DFT results

GaHgSbTe (Pmn2_1); r²SCAN+rVV10; formation enthalpy: -0.2 eV per atom
Y2Pt3AgGa4 (P-4m2); r2SCAN meta-GGA; minimum Pt–Ga interatomic distance: 2.43 Å; minimum Ag–Ga interatomic distance: 2.55 Å; minimum Y–Pt interatomic distance: 3.18 Å
zinc antimonide Zn3Sb2 (C2/m); r²SCAN+rVV10 (remark: may be too low, without LO-TO splitting); phonon cut-off frequency ν_max: 237 cm-1
nickel gold selenide Ni2AuSe3 (P-3m1); r2SCAN meta-GGA; unscreened plasma frequency: 2.69 eV; vF,rms: 4.58 ×10⁵ m/s; resistivity–mean free path product (ρλ): 34.8 ×10⁻¹⁶ Ω m²; lowest free-carrier plasma energy: 1.94 eV; Drude plasma energy (maximum over directions): 3.00 eV; product of bulk resistivity and mean free path (ρ0λ) along the optimal axis: 29.0 ×10⁻¹⁶ Ω m²
intermetallic Y3FeAg (010) surface (P2_1/m), 5.7-Å-thick slab; SG4; theoretical bandgap energy: 0.0 eV
4H-CSi, P–N defect pair (P(C)–N(i)); HSE06 hybrid DFT; transition level ε(0/+2) measured from the VBM: 0.91 eV; transition level ε(0/+2) measured down from the CBM: 2.23 eV
MnB4O7 (Cmcm), at 300 K; r²SCAN+U; phonon thermal conductivity (κph): 24 W/m-K; isotopically pure lattice thermal conductivity: 24 W/m-K; lattice thermal conductivity at a crystallite size of 100 nm: 12 W/m-K; lattice component of thermal diffusivity: 9.0 mm²/s; constant-volume volumetric heat capacity ρc_v: 2.70 MJ/(m³ K); heat-capacity-weighted phonon–phonon linewidth in per cent of frequency: 0.85
Cr3FeCo4 (I4/mmm), +3% biaxial strain in the (001) plane; DFT (PBEsol) (remark: doubtful); relative change in the (001) interplanar spacing: -2.554 %
Ge2S3SbScSe2 (Cm); DFT (PBEsol) (remark: doubtful: the cell and its end members may not have kept one structure); alloy formation enthalpy from the Cm parent compounds ScGe2SbSe5 and ScGe2SbS5: 7.021 meV/atom
As2Li2Si (Ibam); r²SCAN shifted to the HSE06 gap; refractive index for 589 nm light polarised parallel to the a-axis: 3.30; n (E ∥ b, λ = 589 nm): 2.99; n (E ∥ c, λ = 589 nm): 3.96
hafnium zinc carbide Hf2Zn2C (R-3m); r2SCAN meta-GGA; density of states at the Fermi level with spin-orbit coupling: 0.30 per eV per atom; cohesive energy per atom with spin-orbit coupling (SOC): 4.96 eV per atom
copper cadmium zinc fluoride CuCdZnF6 (P-31c); r2SCAN meta-GGA; energy above the convex hull: 42 meV/atom; cohesive energy (E_coh): 3.57 eV per atom; ρ: 5.18 g/cc
BrCaNSr (R-3m); PET-MAD-S 1.6+D3(BJ) (machine-learned potential); formation enthalpy: -1.7 eV per atom
intermetallic CaZn10In (Pmmm); r2SCAN meta-GGA; reflectivity for light of wavelength 450 nm: 75 %; reflectivity for light of wavelength 550 nm: 73 %; reflectivity for light of wavelength 633 nm: 75 %; reflectivity for light of wavelength 650 nm: 75 %
PbO (P212121); r2SCAN meta-GGA; energy above the convex hull: 75 meV/atom; cohesive energy (E_coh): 4.00 eV per atom; ρ: 9.36 g/cc; SOC-corrected formation energy: -1.057 eV per atom [expt.: PbO (phase not stated): cohesive energy 661.5 kJ/mol (standard enthalpy of atomisation at 298 K), density 9.13 g/cm³, formation enthalpy -217.32 kJ/mol (298.15 K)]
LuO6Sb3 (010) surface (Pc); r2SCAN meta-GGA; surface energy σ: 0.1 J m-2
BiSc8S4 (I4/m); r2SCAN meta-GGA; bare intraband plasma frequency ħω_p: 1.50 eV; minimum unscreened ħω_p over polarizations: 1.44 eV; energy of the lowest plasmon mode: 17.19 eV; Q_LSP (−ε′/ε″) at 633 nm: 0.15; solar absorptance αs (opaque): 48 %; luminous transmittance T_lum for a 10 nm thin film: 37 %
AgAlSeTe (11-1) surface (Cc), top layer Ag, then Se, from the bulk band edges; HSE06 hybrid DFT; VBM depth below vacuum: 5.8 eV
potassium tin telluride K2SnTe2 (Cmc2_1); HSE06 hybrid DFT; theoretical smallest direct band-gap energy Eg,dir: 1.76 eV
rutile O2Sn, -0.8% uniaxial deformation along [110]; PET-OMat-S (machine-learned potential); lowest q = 0 optical phonon frequency ν_opt (minus sign if imaginary): 15.93 cm-1
yttrium platinum aluminum silicide Y2Pt3AlSi4 (P-4m2); r2SCAN meta-GGA; density of states within about 0.4 eV of the Fermi energy: 0.270 states/eV per atom
Ba2AgTe4 (P-4m2); r²SCAN+rVV10 (remark: metallic, and in good metals electrons carry most of the heat); Pugh's ratio B/G: 2.19; speed of sound (longitudinal): 3.22 km s⁻¹; speed of sound (transverse waves): 1.72 km s⁻¹; average acoustic velocity: 1.92 km s⁻¹; Debye temperature TD: 176 K; minimum lattice contribution to the thermal conductivity: 0.35 W/m-K
orthorhombic As2Ni3O8; r²SCAN+U; energy above the convex hull: 0.0 meV/atom; ρ: 5.52 g/cc [expt.: As2Ni3O8 (xanthiosite, P21/c): density 5.37 g/cm³ (measured specific gravity)]
GeTe4Zn2 (I-42m); r2SCAN meta-GGA; harmonic average of the effective mass of holes over crystal directions: 0.352 m_0
intermetallic NbCd2 (P6/mmm); r²SCAN+rVV10; V/N: 19 Å³/atom
S2Si (P4_2/nmc); TASK; theoretical bandgap energy: 2.6 eV
intermetallic ScAgZn4 (P6/mmm); r2SCAN meta-GGA; wavelength of the dip in R(λ): 500 nm; reflectivity at the dip: 49 %
BaMnO3 (P63mc); vdW-DF2; formation enthalpy: -2.6 eV per atom
C7H5NOS (P-1); r²SCAN+rVV10; effective electron mass at 7° to the a* axis: 2.1 m_0; effective mass of electrons at an angle of 5° to the crystallographic b axis: 4.2 m_0
NiPtSb (P21/m); r2SCAN meta-GGA; theoretical bandgap energy: 0.0 eV
Ca3Ga2O12SiSn2 (I4_1/acd), at a temperature of 300 K; r2SCAN meta-GGA; κph ∥ a: 5.5 W/m-K; κL along b: 5.5 W/m-K; κL along c: 7.2 W/m-K
LiTlRuCl6 (P312); r²SCAN+rVV10; main component Vzz of the EFG tensor at Li: 0.017 ×10²¹ V/m²; quadrupole asymmetry parameter for lithium: 0.00; magnitude of the Li quadrupole coupling constant: 0.016 MHz; highest pure quadrupole resonance frequency of lithium: 0.008 MHz; main component Vzz of the EFG tensor at Tl: -5.59 ×10²¹ V/m²; quadrupole asymmetry parameter for thallium: 0.00